Sr2Ni3PdAs4 (space group P-4m2) | DFT (r2SCAN) | cell volume V: 178.2 Å³ | number of formula units Z: 1